{"compound": "KSc₅S₈", "space_group": "C2/m, No. 12", "method": "r²SCAN", "energy offset between the first and second valence bands [eV]": 0.00}
{"compound": "LaY₂Tl₃S₃TeSe₂", "space_group": "Cm, No. 8", "method": "GGA-PBEsol", "total (electronic + ionic) dielectric constant": 22.7}
{"compound": "Cs₂AgLuCl₆", "space_group": "Fm-3m, No. 225", "method": "r2SCAN+rVV10", "principal component of the electric field gradient at the cesium site [×10²¹ V/m²]": 0.00, "principal component of the electric field gradient at the silver site [×10²¹ V/m²]": 0.00, "principal component of the electric field gradient at the lutetium site [×10²¹ V/m²]": 0.00, "principal component of the electric field gradient at the chlorine site [×10²¹ V/m²]": 6.45, "EFG asymmetry parameter η at the Cl site": 0.00, "magnitude of the Cl quadrupole coupling constant [MHz]": 12.7}
{"compound": "Na₃ZrF₇", "space_group": "Cm, No. 8", "method": "r²SCAN", "mean Bader atomic volume of sodium [Å^3]": 8.5, "mean Bader atomic volume of zirconium [Å^3]": 9.7, "mean Bader atomic volume of fluorine [Å^3]": 15.9}
{"compound": "Ga₂GeO₅", "space_group": "Pnnm, No. 58", "method": "derived from DFT (r2SCAN)", "r2SCAN mean-field band gap underlying one-shot GW [eV]": 3.31}
{"compound": "Sr₂HfSe₄", "space_group": "P2₁/m, No. 11", "method": "GGA-PBEsol", "average electron effective mass [m₀]": 0.59}
{"compound": "R-31", "space_group": "P2₁, No. 4", "method": "r2SCAN+rVV10 shifted to the HSE06 gap", "n (λ = 589 nm, E at 43° to a)": 1.50, "refractive index n_b at 589 nm": 1.51, "index of refraction at 589 nm for light polarized 24° from the c-axis": 1.66}
{"compound": "InGa3P2As2", "space_group": "Cm", "method": "MACE-MPA-0+D3(BJ) (machine-learned potential)", "volume per atom [Å³/atom]": 23.0}